Compound & Symmetry & System & Functional & Result \\
\hline
Bi₂O₂ClBr & - & ultrathin sheet, -2% biaxial strain in its plane & SevenNet-l3i5+D3(BJ) (machine-learned potential) & energy relative to the unstrained cell 8.161 meV/atom; mean in-plane stress, positive in tension -2.727 N/m \\
orthorhombic MgW₂O₆ & Pmn2₁, No. 31 & - & r2SCAN+U & field gradient Vzz (Mg) 1.31 ×10²¹ V/m²; field gradient's asymmetry (Mg) 0.49; quadrupole coupling size (Mg) 6.29 MHz; highest NQR line (Mg) 1.81 MHz; field gradient Vzz (W) -14.9 ×10²¹ V/m²; field gradient's asymmetry (W) 0.68 \\
trigonal WMo₂S₂Te₄ & P3m1, No. 156 & +2% uniaxial strain along [11-20] & PBEsol+DMFT & largest lasting moment of a d shell in the paramagnet 0.066 μB; largest instantaneous moment of a d shell 1.770 μB; mass enhancement of the quasiparticles 1.045 \\
monoclinic Cr₄As₃ & Cm, No. 8 & (001) surface plane, Cr termination above CrAs and, on the other side, CrAs termination above As & r2SCAN & mean surface energy 1.01 J/m²; mean tensile surface stress averaged over directions -0.1 N/m \\